First-principles data

Crystal & Space group & Method & Heat capacity at 50 K and constant volume [J/(mol K)] & Heat capacity at 100 K and constant volume [J/(mol K)] & Heat capacity at 200 K and constant volume [J/(mol K)] & Heat capacity at 298 K and constant volume [J/(mol K)] & Heat capacity at 600 K and constant volume [J/(mol K)] & Heat capacity at 1000 K and constant volume [J/(mol K)] \\
\hline
AgCuSb2Se4 & No. 5 & r2SCAN+rVV10 & 98.4 & 157.6 & 187.2 & 193.6 & 198.4 & 199.2 \\